Calculated properties

NpOs2 (space group Fd-3m, no. 227), 189Os Mössbauer spectroscopy by r²SCAN => isomer shift against a source of ¹⁸⁹Ir (Os) -1.50 mm/s
Rb2OsBr6 (space group I4/mmm), 189Os Mössbauer spectrum by r²SCAN+rVV10 => isomer shift against a source of ¹⁸⁹Ir (Os) 1.02 mm/s